Calculated properties

Q: What does r2SCAN give for the scandium iridium silicide ScIrSi (space group #189)?
A: The electric field gradient (EFG) Vzz at scandium nuclei is -0.99 ×10²¹ V/m², the scandium electric field gradient (EFG) asymmetry parameter is 0.30, the Sc quadrupolar coupling magnitude is 5.28 MHz and the position of the highest-frequency peak in the scandium NQR spectrum is 1.12 MHz.

Task: estimate the r²SCAN+rVV10 and HSE06 result for MnC6N2H4Br2 (space group #4) (remark: signs depend on the cell's orientation).
Answer: piezoelectric stress coefficient e34 0.05 C m⁻² and piezoelectric stress coefficient e36 -0.01 C m⁻²

Q: What does r2SCAN give for CuAuAl2Se4 (space group I-4) (at 4 GPa)?
A: The average volume per atom is 21.7 Å³/atom.

Q: What does r²SCAN+rVV10 give for copper zinc germanium sulfide (001) [I-42m] on top of zinc sulfide (100) [F-43m]?
A: The work per unit area to separate the interface into two free surfaces is 1.39 J m⁻², the minimum interfacial distance is 2.26 Å and the interface dipole (ID) is -0.69 eV.

Q: What does PBEsol give for the Ag-Al compound AgAl5 (space group #2)?
A: The wavenumber of the lowest-lying optical phonon at the Brillouin zone centre (negative if imaginary) is 79.78 1/cm, the dimensionless electron–phonon coupling λel-ph is 0.401 and the electronic mean free path at room temperature is 14.97 nm.

Q: What does PBEsol give for CoPtGe (space group F-43m)?
A: The wavenumber of the lowest-lying optical phonon at the Brillouin zone centre (negative if imaginary) is 200.2 1/cm.

Q: What does r2SCAN give for MgHf(SO4)3 (space group #161) (remark: has imaginary modes; without LO-TO splitting)?
A: The highest Γ-point phonon frequency is 1381 1/cm.

Q: What does WC give for NaAlTe2 (space group P-4m2)?
A: The calculated band gap is 1.00 eV.